Simulation summary

AuSb2 (space group Cmcm) by r2SCAN+rVV10 -> ρλ product along the least favorable axis 15.8 ×10⁻¹⁶ Ω m²
Y5SnBi4 (space group I4/m) by r2SCAN+rVV10 -> ρλ product along the least favorable axis 38.7 ×10⁻¹⁶ Ω m²
ScZr₂Fe₄Ge₄ (space group Immm, orthorhombic) by r2SCAN -> ρλ product along the least favorable axis 48.9 ×10⁻¹⁶ Ω m²
Cr₂FeRh₉ (space group P4/mmm, tetragonal) by r2SCAN -> ρλ product along the least favorable axis 10.4 ×10⁻¹⁶ Ω m², spin polarization of the current 1 %
Ca₃Au₄In₂Ga₂ (space group P-3m1, trigonal) by r2SCAN -> ρλ product along the least favorable axis 18.6 ×10⁻¹⁶ Ω m²
HfTiInN (space group P-3m1, trigonal) by r2SCAN -> ρλ product along the least favorable axis 42.1 ×10⁻¹⁶ Ω m²
Ba₄IrAuI₂ (space group P2/m, monoclinic) by r2SCAN+rVV10 -> ρλ product along the least favorable axis 59.1 ×10⁻¹⁶ Ω m²
Y₂Zn₃Ge (space group Pmm2, orthorhombic) by r2SCAN -> ρλ product along the least favorable axis 24.5 ×10⁻¹⁶ Ω m²
NiSi₃ (space group P2₁/m, monoclinic) by r2SCAN -> ρλ product along the least favorable axis 19.3 ×10⁻¹⁶ Ω m²
copper ditelluride (space group P-3m1, trigonal) by r2SCAN+rVV10 -> ρλ product along the least favorable axis 10.4 ×10⁻¹⁶ Ω m²
Ti₈Pt₃Ag (space group P4/mmm, tetragonal) by r2SCAN -> ρλ product along the least favorable axis 42.8 ×10⁻¹⁶ Ω m²
ScZrInGa (space group P4mm) by r2SCAN -> ρλ product along the least favorable axis 25.6 ×10⁻¹⁶ Ω m², spin polarization of the current 2 %
K3NpV2Se6 (space group C2/m) by r2SCAN+rVV10 -> ρλ product along the least favorable axis 240 ×10⁻¹⁶ Ω m², spin polarization of the current 100 %
RhPt₃Cu (space group P2₁/m, monoclinic) by r2SCAN -> ρλ product along the least favorable axis 16.5 ×10⁻¹⁶ Ω m², spin polarization of the current -14 %
Ba₂MnPt₄Ga₃ (space group P-4m2, tetragonal) by r2SCAN -> ρλ product along the least favorable axis 27.6 ×10⁻¹⁶ Ω m²
MgWNi₁₄ (space group P4/mmm, tetragonal) by r2SCAN -> ρλ product along the least favorable axis 23.4 ×10⁻¹⁶ Ω m², spin polarization of the current 41 %
TiV₆Ga (space group Amm2, orthorhombic) by r2SCAN -> ρλ product along the least favorable axis 20.0 ×10⁻¹⁶ Ω m²
Ti₂MoGe₂ (space group P4/mbm, tetragonal) by r2SCAN -> ρλ product along the least favorable axis 33.1 ×10⁻¹⁶ Ω m²
Sc₂ZrNi₂ (space group P4/mbm, tetragonal) by r2SCAN -> ρλ product along the least favorable axis 17.2 ×10⁻¹⁶ Ω m²
Sc₆Cu₅Zn (space group Cmmm, orthorhombic) by r2SCAN -> ρλ product along the least favorable axis 12.6 ×10⁻¹⁶ Ω m²
Ca₃Ga₉Al₂ (space group Immm, orthorhombic) by r2SCAN -> ρλ product along the least favorable axis 17.6 ×10⁻¹⁶ Ω m²
Y₂Rh₅InB₂ (space group P4/mbm, tetragonal) by r2SCAN -> ρλ product along the least favorable axis 35.8 ×10⁻¹⁶ Ω m²
Zr₅Ge₃N (space group P6₃/mcm, hexagonal) by r2SCAN -> ρλ product along the least favorable axis 34.9 ×10⁻¹⁶ Ω m²
BaRh₄Ge₆ (space group I-42m, tetragonal) by r2SCAN -> ρλ product along the least favorable axis 142 ×10⁻¹⁶ Ω m²
La₂Ni₄InAs₃ (space group P-4m2, tetragonal) by r2SCAN -> ρλ product along the least favorable axis 24.4 ×10⁻¹⁶ Ω m²
Sr₂Ni₄ZnSb₃ (space group P-4m2, tetragonal) by r2SCAN -> ρλ product along the least favorable axis 25.4 ×10⁻¹⁶ Ω m²
Ag₂Au₃Ga (space group C2/c, monoclinic) by r2SCAN -> ρλ product along the least favorable axis 12.7 ×10⁻¹⁶ Ω m²
Pd₆SiSb₂ (space group P-62m, hexagonal) by r2SCAN -> ρλ product along the least favorable axis 21.7 ×10⁻¹⁶ Ω m²
La₆N₃SeS₂ (space group C2/m, monoclinic) by r2SCAN -> ρλ product along the least favorable axis 25.9 ×10⁻¹⁶ Ω m²
Y₄Zr₂In₃N₃ (space group C2/c, monoclinic) by r2SCAN -> ρλ product along the least favorable axis 120 ×10⁻¹⁶ Ω m²
RhTi3Se6 (space group R-3) by r2SCAN -> ρλ product along the least favorable axis 26.7 ×10⁻¹⁶ Ω m²
Au₅Ga (space group Cmmm, orthorhombic) by r2SCAN -> ρλ product along the least favorable axis 13.5 ×10⁻¹⁶ Ω m²